First-principles data

With Boltzmann equation in r2SCAN+U+rVV10, with Ca's mass set to 200, we obtain for V3Ca2O8 (C2/m, monoclinic) (temperature: 300, grain: 50, mass of: Ca, mass: 200.0) a r2SCAN+U BTE mode-averaged phonon linewidth normalized by frequency at 300 K with mass substitution on one element of 3.12 %, a relative coherence contribution to the lattice thermal conductivity at 300 K (BTE, r2SCAN+U, mass of one element modified) of 7.72 %, a ratio of four-phonon to total scattering for heat-transporting modes at T = 300 K in an r2SCAN+U BTE calculation with the mass of one atomic species altered of 4.4 % and a κ-weighted median phonon MFP at 300 K with mass substitution on one element (Boltzmann transport, r2SCAN with Hubbard U) of 52.7 nm.